{"compound": "ordered Ge0.5Sn2Si0.5N4", "space_group": "Pm", "method": "PBE", "cell volume (14 atoms) [Å³]": 212.7}
{"compound": "BaNiIn", "space_group": "C2/m", "method": "r2SCAN", "cell volume [Å³]": 336.5, "number of atoms in the cell": 12}
{"compound": "Ta4NbGe", "space_group": "Amm2", "method": "r2SCAN", "cell volume (12 atoms) [Å³]": 209.9}
{"compound": "In2GaSb3", "space_group": "Imm2", "method": "vdW-DF-cx", "cell volume (Z = 2) [Å³]": 402.1}
{"compound": "TlBiF6", "space_group": "R-3", "method": "TM", "cell volume (hexagonal axes) [Å³]": 370.4, "number of atoms in the cell": 24}
{"compound": "Mo4Ni", "space_group": "Fmmm", "method": "r2SCAN", "cell volume (Z = 4) [Å³]": 293.6, "volume per atom [Å³]": 14.68}
{"compound": "Zr2MoPd", "space_group": "P4/mmm", "method": "PET-MAD-S 1.6 (machine-learned potential)", "cell volume [Å³]": 74.93, "number of atoms in the cell": 4}
{"compound": "BeZnSe2", "space_group": "R3m", "method": "WC", "cell volume (hexagonal axes, Z = 3) [Å³]": 235.7}